Computed values

vdW-DF-cx run on NiSr₂BaS₄ in C2/c (remark: not the ground state) finished: magnetic moment per atom = 0.2 μ_B/atom
r²SCAN+U run on NpBr3 in P63/m finished: magnetic moment per atom = 1.0 μ_B/atom